Computed values

Compound & Symmetry & Theory & Hole mobility at 300 K (in the basal plane) [cm²/(V s)] & Hole mobility at 300 K (along c) [cm²/(V s)] & Hole mobility at 300 K (in the strained plane, on average) [cm²/(V s)] & Hole mobility at 300 K (normal to the strained plane) [cm²/(V s)] \\
\hline
Al3AsSb2 & I-4m2 & PBEsol on HSE06 bands + SOC & 728.1 & 441.7 & 728.1 & 441.7 \\